DFT results

Pd3Bi2Se (C2/c, monoclinic) | r²SCAN | volume 20 Å³/atom
NH4CoBr3 (P-1, triclinic) | r2SCAN+U+rVV10 | volume 16 Å³/atom
Sc6Bi2As (P-62m, hexagonal) | r²SCAN | volume 23 Å³/atom
MoSeF7 (P-1, triclinic) | r2SCAN+U+rVV10 | volume 15 Å³/atom